First-principles data

According to optB88-vdW, matlockite-type lead bromofluoride has a unit-cell volume (Z = 2) of 135.4 Å³.